DFT results

HSE06 + SOC predicts that CB electrons in rhombohedral NbTa<sub>3</sub>Li<sub>4</sub>O<sub>12</sub> in R3, rhombohedral has a thermoelectric power at 300 K and a carrier density of 1e+18 cm⁻³ of -704 μV K⁻¹, a thermoelectric power at 300 K and a carrier density of 1e+19 cm⁻³ of -506 μV K⁻¹, a thermoelectric power at 300 K and a carrier density of 1e+20 cm⁻³ of -311 μV K⁻¹ and a thermoelectric power at 300 K and a carrier density of 1e+21 cm⁻³ of -132 μV K⁻¹. r2SCAN with HSE06 band edges gives a germanium vacancy (VGe) in monoclinic Ge<sub>7</sub>Si<sub>9</sub> in Pm, monoclinic (1a site at (0.63, 0, 0.63)) a (2-/-) CTL above the VBM of 0.81 eV and a (2-/-) CTL below the CBM of 0.18 eV. MACE-MPA-0 (machine-learned potential) gives orthorhombic Ti<sub>2</sub>HfGeO<sub>8</sub> in Cmmm, orthorhombic a VRH shear modulus G of 104.0 GPa, a polycrystalline Young's modulus (Hill) of 265.5 GPa, a Poisson's ratio (Hill) of 0.276, a v<sub>L</sub> (polycrystal) of 7.477 km s⁻¹, a transverse wave speed c<sub>T</sub> in a polycrystalline solid of 4.158 km s⁻¹ and an elastic-constant Debye temperature T<sub>D</sub> of 621.4 K. r2SCAN predicts that tetragonal Ga<sub>2</sub>Sr<sub>3</sub>O<sub>6</sub> in I4/mmm, tetragonal (for T = 300 K) has a 50% thermal conductivity accumulation frequency of 79 cm-1 and a 90% thermal conductivity accumulation frequency of 303 cm-1. HSE06 predicts that the (110) facet of monoclinic potassium holmium tungstate (terminated by O over 2 O, from the bulk band edges) (remark: 4f levels left out) has a valence band maximum below the vacuum level of 8.02 eV. r2SCAN with HSE06 band edges gives a nitrogen self-interstitial (N<sub>i</sub>) in orthorhombic Ba<sub>2</sub>Si<sub>5</sub>N<sub>8</sub> in Pmn2<sub>1</sub>, orthorhombic a zero-phonon energy for hole capture at a centre of charge -1 of 2.17 eV, a Franck–Condon relaxation energy on hole trapping by the -1 charge state of 0.82 eV, a mean phonon energy ħω for hole capture at q = -1 of 95 meV, a S (Huang–Rhys, lower bound) for h⁺ capture at q = -1 of 8.6, a classical activation barrier to radiationless hole capture at a centre of charge -1 of 0.55 eV and a free-to-bound emission peak (radiative hole capture, initial q = -1) of 1.35 eV. r2SCAN predicts that tetragonal Nb<sub>4</sub>Ba<sub>3</sub>CsO<sub>13</sub> in P4/mmm, tetragonal has a Wulff-shape surface energy Σγ_hkl A<sub>hkl</sub>/ΣA_hkl of 0.49 J/m^2, a fractional area of the dominant set of symmetry-equivalent faces on the Wulff polyhedron of 66 %, a flatness of the crystal's equilibrium form of 3.82, an elongation of the equilibrium crystal habit of 1 and an energy of formation for a particle 5 nanometres in size of -2.992 eV/atom. r2SCAN+rVV10 gives triclinic C<sub>14</sub>H<sub>12</sub>Co<sub>3</sub>N<sub>2</sub>O<sub>12</sub> in P-1, triclinic (for T = 300 K) a median free path ℓ of the phonons that carry heat of 22 nm, a median phonon group velocity (heat-carrying modes) of 3.0 km s⁻¹ and a median heat-carrier lifetime of 7.6 ps. HSE06 predicts that BaCaTaNbO6 in F-43m (+2% uniaxial strain along [001]) has a D(E) averaged from about 0.2 eV below to about 0.2 eV above E<sub>F</sub> of 0.226 states/eV per atom, an E<sub>strained</sub> − E<sub>unstrained</sub> of 4.886 meV/atom and a tension-positive uniaxial stress of 5.710 GPa. Experiment gives unstrained Sc2S3 (Fddd) a band gap of 2.78 eV. DD-r2SCANH gives monoclinic scandium sesquisulfide in C2/m, monoclinic (-2.25% uniaxial deformation along [010]) a calculated smallest direct gap of 2.478 eV. PBEsol predicts that the (10-11) facet of rhombohedral Ga<sub>2</sub>Ir<sub>2</sub>Ta<sub>2</sub>Zr in R-3m, rhombohedral (slab thickness = 11.1 Å) has a D(E) averaged from about 0.2 eV below to about 0.2 eV above E<sub>F</sub> of 0.767 states/eV per atom. DD-RSH-CAM predicts that interstitial H in ScInTe3 in Cmc21 has a (-/+) CTL above the VBM of 0.98 eV and a (-/+) CTL below the CBM of 0.35 eV.